First-principles data

We ran HSE06 + SOC on trigonal GaSiTe3 (No. 162) and found that its intrinsic electrical conductivity divided by the relaxation time at 300 K is 0.00068 ×10¹⁸ per Ω m s, its intrinsic electrical conductivity divided by the relaxation time at 600 K is 0.10 ×10¹⁸ per Ω m s and its intrinsic electrical conductivity divided by the relaxation time at 900 K is 0.79 ×10¹⁸ per Ω m s.

When monoclinic C9H16O3 (No. 4) is calculated with r2SCAN+rVV10, the mh* (∥ b) is 7.4 m₀.

We ran hybrid DFT (HSE06) on a neutral vacant Ga site in tetragonal Ti5InGa2 (No. 140) (32-atom cell, chemical potentials of the pure elements) (remark: doubtful: it includes the strain energy of another functional's geometry) and found that its formation enthalpy is 2.15 eV.

We ran r2SCAN + SOC on AgBiS2 (R-3m) (remark: The undoped crystal's own electrons and holes change the coefficient by 10 μV/K or more up to 10¹⁹ per cm³ at 600 K and up to 10²⁰ at 900 K, and the second set's often at heavier doping and lower temperature too. Those values hang on the gap, and on giving electrons and holes the same relaxation time. r2SCAN usually makes a gap too narrow. HSE06 gives these bands a gap of 0.67 eV) and found that its σaa/τ at zero doping and T = 300 K is 0.0032 ×10¹⁸ per Ω m s, its σaa/τ at zero doping and T = 600 K is 0.39 ×10¹⁸ per Ω m s, its σaa/τ at zero doping and T = 900 K is 2.4 ×10¹⁸ per Ω m s, its σc/τ (undoped, 300 K) is 0.0012 ×10¹⁸ per Ω m s, its σc/τ (undoped, 600 K) is 0.16 ×10¹⁸ per Ω m s and its σc/τ (undoped, 900 K) is 1.1 ×10¹⁸ per Ω m s.

When C16H22CuN4O10 (P-1) is calculated with r2SCAN+rVV10, the electron effective mass mn* (density of states) is 15 m₀, the effective density of states for electrons at T = 300 K is 1.5e+21 cm^-3, the E(next same-spin CB) − E(lowest CB) is 0.91 eV, the opposite-spin CB edge relative to the overall CB minimum is 0.92 eV, the hole density-of-states effective mass is 13 m₀ and the effective density of states at the valence band edge at 300 K is 1.1e+21 cm^-3.

We ran MACE-MPA-0 (machine-learned potential) on a neutral vacant Ni site (next to 3 Ge and 3 Ni) in trigonal ordered SrNi2Ge0.5Si0.5 (No. 164) (32-atom cell, chemical potentials of the pure elements) and found that its formation enthalpy is 0.48 eV.

When monoclinic Ca5ZnO6 (No. 12) is calculated with DFT (r2SCAN), the highest phonon frequency ω_max is 575 1/cm, the highest longitudinal-optic mode frequency at the Brillouin zone centre is 575 1/cm, the ⟨ωph⟩ is 285 1/cm, the Debye temperature from the first moment of the phonon density of states is 546 K, the largest gap in the vibrational density of states (VDOS) is 0 1/cm and the zero-point energy (ZPE) is 53.0 meV atom⁻¹.

When KY(CO3)2 (C2/c) is calculated with hybrid DFT (HSE06), the calculated bandgap is 6.19 eV.

We ran PET-OMat-S (machine-learned potential) on Ba3HfMn2O9 (P-3m1) (+3% shear strain between [0001] and [11-20]) and found that its strain energy is 3.369 meV atom⁻¹ and its shear stress component is 2.694 GPa.

When rhombohedral Sn3SeS5 (No. 146) (-2.25% strain applied along the [11-20] axis) is calculated with GW (G₀W₀@r2SCAN), the calculated smallest direct gap is 2.350 eV.

When trigonal RuIrF6 (No. 149) (calculated at 300 K) is calculated with DFT (r2SCAN), the a-axis lattice thermal conductivity is 8.8 W/m·K, the b-axis lattice thermal conductivity is 8.8 W/m·K and the lattice thermal conductivity along the c axis is 13 W/m·K.

When ZrMo2O8 (P-3m1) is calculated with optB86b-vdW, the E_exf is 28.8 meV/Å^2.